Within r²SCAN, Mg$_{2}$Al$_{2}$CdS$_{6}$ (space group C2/m, #12) is found to have a mean distance from the Cd site to its 6 nearest neighbours of 2.670 Å.